Simulation summary

| compound | symmetry | system | functional | remark | substitution energy [eV] |
|---|---|---|---|---|---|
| D024 TiPt3 | P63/mmc | Ga substituting for Pt (site 1 of 2), 1 in 24 | r2SCAN | - | 0.56 |
| Pb8Sn2Se5Te5 | P1 | Cl substituting for Te (site 2 of 5), 1 in 10 | HSE06 | doubtful: it includes the strain energy of another functional's geometry | -0.24 |
| CaRhAl5 | P4/mmm | La substituting for Ca, 1 in 4 | HSE06 | doubtful | -0.97 |
| Cd8S4SeTe3 | Pm | oxygen replacing sulfur (site 2 of 4), 1 in 8 | MACE-MPA-0 (machine-learned potential) | - | -0.39 |
| Ti5Ba2O9 | P4/mmm | strontium replacing barium, 1 in 4 | WC | doubtful: it includes the strain energy of another functional's geometry | -0.02 |
| Ba4Mg3 | I4/mmm | La substituting for Ba (4-fold site), 1 in 20 | r2SCAN | - | 0.35 |
| Al3Ga3N2P4 | Pm | germanium replacing gallium (next to 3 N), 1 in 6 | PBEsol+D3 | doubtful: it includes the strain energy of another functional's geometry | 1.52 |
| Al4RhYGe2 | R-3m | nickel replacing rhodium, 1 in 4 | MACE-MPA-0 (machine-learned potential) | - | 0.76 |
| Sn2Ge3Si7 | Pm | gallium replacing germanium (site 2 of 3), 1 in 6 | rSCAN | doubtful: it includes the strain energy of another functional's geometry | 0.17 |
| Ir3Y2Si5 | C2/c | zinc replacing silicon (site 3 of 3), 1 in 20 | PBEsol | - | 1.08 |
| Rh3WMg2 | P4/mmm | lead replacing magnesium, 1 in 8 | PET-MAD-S 1.6 (machine-learned potential) | - | 0.89 |
| In3Te4 | P-43m | lead replacing indium, 1 in 12 | vdW-DF3-opt2 | doubtful: it includes the strain energy of another functional's geometry | -0.09 |
| AlPt2MgBa | I-4m2 | palladium replacing platinum, 1 in 10 | r2SCAN | - | 0.67 |
| In4P2AsSb | Cm | Se substituting for As (site 2 of 2), 1 in 6 | PET-OMAD-S (machine-learned potential) | - | -0.40 |
| Ag3AuSc2 | P4mm | cadmium replacing silver (next to 5 Ag and 5 Sc), 1 in 12 | HSE06 | - | 0.03 |
| YPd5Te | P4/mmm | La substituting for Y, 1 in 4 | PBEsol | - | 0.60 |
| Cr6AlP | Pm-3 | Fe substituting for Cr, 1 in 24 | LDA | doubtful: it includes the strain energy of another functional's geometry | 0.44 |
| A15 AuV3 | - | iron replacing vanadium, 1 in 24 | PBEsol | - | 0.27 |
| η2-CuAl | - | tin replacing copper (site 3 of 3), 1 in 15 | r2SCAN+SOC | doubtful: it includes the strain energy of another functional's geometry | 2.81 |
| rhombohedral Al4C3 | - | chromium replacing aluminum (4-fold site), 1 in 36 | r2SCAN | - | 2.29 |
| Al6InSb7 | R3m | mercury replacing indium, 1 in 4 | r2SCAN | - | 0.90 |
| MgAl2TiO6 | R3 | P substituting for O (site 1 of 2), 1 in 24 | r2SCAN | - | 9.02 |
| Cs2AsBr5 | I4mm | potassium replacing cesium, 1 in 8 | HSE06 | - | 0.34 |
| GaZnMn2 | P4/mmm | tin replacing gallium, 1 in 8 | PET-OMat-S (machine-learned potential) | - | 0.69 |
| CuScSe2 | P2/m | iodine replacing selenium (next to 2 Cu and 3 Sc), 1 in 16 | HSE06 | doubtful: it includes the strain energy of another functional's geometry | 1.61 |
| MoWS2Te2 | Pm | phosphorus replacing tellurium (site 2 of 4), 1 in 8 | PET-OMat-S (machine-learned potential) | doubtful: it includes the strain energy of another functional's geometry | 0.36 |
| Sn2Zr2S3Se5 | P3m1 | arsenic replacing selenium (site 2 of 5), 1 in 20 | PET-OMat-S (machine-learned potential) | doubtful: it includes the strain energy of another functional's geometry | 2.04 |
| AlZn2Au2 | P2/c | silicon replacing aluminum, 1 in 6 | r2SCAN | - | 1.12 |
| Rb2LiCdF6 | Fm-3m | Na substituting for Li, 1 in 4 | MACE-MPA-0 (machine-learned potential) | - | 0.26 |
| Ge3Si | Pmc2_1 | aluminum replacing germanium (site 3 of 3), 1 in 24 | MS2 | doubtful: it includes the strain energy of another functional's geometry | 0.41 |
| chalcopyrite SnZnAs2 | - | lead replacing tin, 1 in 8 | PBEsol | - | 0.67 |
| In2SeS | P3m1 | As substituting for Se (site 2 of 3), 1 in 9 | HSE06+D3(BJ) | - | 2.06 |